First-principles data

Calculations on orthorhombic Sc2YN3 in Pmmn with PET-OMAD-S (machine-learned potential) yield a lowest optical phonon at the zone centre (negative if imaginary) of 127.9 cm⁻¹, a mean linear thermal expansion coefficient at 300 K of 8.836 10⁻⁶/K, a mean Grüneisen parameter at 300 K of 1.825, a heat capacity at constant pressure at 300 K of 119.82 J/(mol K) and an entropy at 298.15 K of 107.94 J/(mol K).